Simulation summary

Q: What does r2SCAN+rVV10 give for Ag1 Ba1 Cl1 Te1 [P4/nmm]?
A: The electron band mass is 0.35 m0.

Q: What does r2SCAN give for Tc1 Zr1 [Pm-3m]?
A: The density ρ is 8.92 g cm⁻³, the ΔE vs. competing phases is -46 meV per atom, the energy of cohesion is 6.37 eV atom⁻¹ and the total DOS at the Fermi energy is 0.90 per eV per atom.

Q: What does r2SCAN give for Fe3 Ir12 Mn1 [P4/mmm] (remark: metallic, and in good metals electrons carry most of the heat)?
A: The B/G is 1.81, the longitudinal speed of sound is 5.24 km s⁻¹, the transverse elastic wave velocity vt is 2.96 km s⁻¹, the Debye sound velocity vD is 3.29 km s⁻¹, the Debye temperature θD is 408 K and the minimum phonon thermal conductivity is 1.1 W m-1 K-1.

Task: estimate the r2SCAN result for O1 Se2 Y2 [Pnma].
Answer: convex hull distance ΔE_hull 13 meV per atom, energy of cohesion 6.02 eV atom⁻¹ and density ρ 5.31 g cm⁻³